Task: estimate the DFT (r2SCAN) result for InCu4Mn (F-43m, #216) (remark: metallic, and in good metals electrons carry most of the heat).
Answer: Pugh's ratio B/G 2.49, longitudinal acoustic velocity 4.75 km/s, transverse elastic wave velocity vt 2.43 km/s, average acoustic velocity 2.72 km/s, θD 338 K and lower limit of lattice thermal conductivity 0.93 W/(m·K)

Task: estimate the r2SCAN+rVV10 result for In2BaAs2 (R-3m, #166) (remark: metallic, and in good metals electrons carry most of the heat).
Answer: Pugh's ratio B/G 1.66, longitudinal acoustic velocity 3.95 km/s, transverse elastic wave velocity vt 2.28 km/s, average acoustic velocity 2.53 km/s, θD 243 K and lower limit of lattice thermal conductivity 0.49 W/(m·K)

Task: estimate the DFT (r2SCAN) result for InNd3C (Pm-3m, #221) (remark: metallic, and in good metals electrons carry most of the heat).
Answer: Pugh's ratio B/G 1.36, longitudinal acoustic velocity 4.42 km/s, transverse elastic wave velocity vt 2.69 km/s, average acoustic velocity 2.97 km/s, θD 295 K and lower limit of lattice thermal conductivity 0.60 W/(m·K)

Q: What does DFT (r2SCAN) give for Ti3P (I-4, #82) (remark: metallic, and in good metals electrons carry most of the heat)?
A: The Pugh's ratio B/G is 1.68, the longitudinal acoustic velocity is 7.62 km/s, the transverse elastic wave velocity vt is 4.39 km/s, the average acoustic velocity is 4.88 km/s, the θD is 584 K and the lower limit of lattice thermal conductivity is 1.5 W/(m·K).

Task: estimate the DFT (r2SCAN) result for Zn3Mo3N (Fd-3m, #227) (remark: metallic, and in good metals electrons carry most of the heat).
Answer: Pugh's ratio B/G 1.88, longitudinal acoustic velocity 6.55 km/s, transverse elastic wave velocity vt 3.65 km/s, average acoustic velocity 4.07 km/s, θD 519 K and lower limit of lattice thermal conductivity 1.4 W/(m·K)

Task: estimate the DFT (r2SCAN) result for Sc3Ag2Al2 (Cmmm) (remark: metallic, and in good metals electrons carry most of the heat).
Answer: Pugh's ratio B/G 2.10, longitudinal acoustic velocity 5.17 km/s, transverse elastic wave velocity vt 2.79 km/s, average acoustic velocity 3.11 km/s, θD 345 K and lower limit of lattice thermal conductivity 0.83 W/(m·K)

Task: estimate the DFT (r2SCAN) result for SrAuScSe3 (P21/m).
Answer: Pugh's ratio B/G 2.60, longitudinal acoustic velocity 3.50 km/s, transverse elastic wave velocity vt 1.77 km/s, average acoustic velocity 1.98 km/s, θD 204 K and lower limit of lattice thermal conductivity 0.47 W/(m·K)

Q: What does r2SCAN+rVV10 give for half-Heusler BiMgLi?
A: The Pugh's ratio B/G is 1.40, the longitudinal acoustic velocity is 3.67 km/s, the transverse elastic wave velocity vt is 2.22 km/s, the average acoustic velocity is 2.46 km/s, the θD is 248 K and the lower limit of lattice thermal conductivity is 0.52 W/(m·K).